First-principles data

Task: estimate the r2SCAN+rVV10 result for trigonal Ca2GeBr6 (P-31m).
Answer: CV,m at 50 K 108.9 J/(mol K), CV,m at 100 K 175.5 J/(mol K), CV,m at 200 K 209.7 J/(mol K), CV,m at 298 K 217.8 J/(mol K), CV,m at 600 K 222.3 J/(mol K) and CV,m at 1000 K 224.1 J/(mol K)

Q: What does r2SCAN meta-GGA give for tetragonal La3Ta2N6 (I4/mmm)?
A: The CV,m at 50 K is 54 J/(mol K), the CV,m at 100 K is 119 J/(mol K), the CV,m at 200 K is 188 J/(mol K), the CV,m at 298 K is 222 J/(mol K), the CV,m at 600 K is 258 J/(mol K) and the CV,m at 1000 K is 268 J/(mol K).

Q: What does r2SCAN meta-GGA give for UOs2Si2 (I4/mmm)?
A: The CV,m at 50 K is 33.5 J/(mol K), the CV,m at 100 K is 65.0 J/(mol K), the CV,m at 200 K is 97.5 J/(mol K), the CV,m at 298 K is 110.5 J/(mol K), the CV,m at 600 K is 120.5 J/(mol K) and the CV,m at 1000 K is 123.0 J/(mol K).

Task: estimate the r2SCAN meta-GGA result for rhombohedral HfZrRh2Sb2 (R3m).
Answer: CV,m at 50 K 40.2 J/(mol K), CV,m at 100 K 97.8 J/(mol K), CV,m at 200 K 133.2 J/(mol K), CV,m at 298 K 142.2 J/(mol K), CV,m at 600 K 147.6 J/(mol K) and CV,m at 1000 K 148.8 J/(mol K)